Task: estimate the AMSET without the carriers' screening of phonons (r2SCAN's bands fitted to HSE06's, with spin-orbit coupling) result for lanthanum(III) hydride in P63cm, #185 (temperature: 300, bands: hse06, carriers: holes, doping: 19).
Answer: mobility of holes at 300 K by AMSET 959 cm²/(V s), mobility of holes at 300 K by AMSET along the second-best axis 790 cm²/(V s), share of polar phonons in the pure crystal's scattering of holes at 300 K 94 %, rate at which polar phonons scatter holes in the pure crystal at 300 K 4.0 per ps, mobility with 10¹⁹ holes per cm³ at 300 K by AMSET 212 cm²/(V s) and conductivity with 10¹⁹ holes per cm³ at 300 K by AMSET 339 S/cm

Q: What does AMSET (r2SCAN's bands fitted to HSE06's, with spin-orbit coupling) give for KSbS2 in C2/c, #15 (temperature: 300, bands: hse06, carriers: holes, doping: 19)?
A: The mobility of holes at 300 K by AMSET is 9 cm²/(V s), the mobility of holes at 300 K by AMSET along the second-best axis is 9 cm²/(V s), the share of polar phonons in the pure crystal's scattering of holes at 300 K is 100 %, the rate at which polar phonons scatter holes in the pure crystal at 300 K is 209.7 per ps, the mobility with 10¹⁹ holes per cm³ at 300 K by AMSET is 14 cm²/(V s) and the conductivity with 10¹⁹ holes per cm³ at 300 K by AMSET is 23 S/cm.

Task: estimate the AMSET in r2SCAN with spin-orbit coupling result for ThH2I2 in P-3m1, #164 (temperature: 300, carriers: holes, doping: 19).
Answer: mobility of holes at 300 K by AMSET 30 cm²/(V s), Seebeck coefficient with 10¹⁹ holes per cm³ at 300 K by AMSET 268 μV/K and peak power factor with holes at 300 K by AMSET 10.6 μW/(cm K²)

Task: estimate the AMSET (r2SCAN's bands fitted to HSE06's, with spin-orbit coupling) result for Li2MgSiS4 in Pmn21.
Answer: mobility of holes at 300 K by AMSET 8.4 cm²/(V s), peak power factor with holes at 300 K by AMSET 7.3 μW/(cm K²), Seebeck coefficient with 10¹⁹ holes per cm³ at 300 K by AMSET 417 μV/K, conductivity with 10¹⁹ holes per cm³ at 300 K by AMSET 9 S/cm, peak figure of merit with holes at 300 K for an assumed lattice 0.19 and mobility of holes at 300 K by AMSET along the second-best axis 4 cm²/(V s)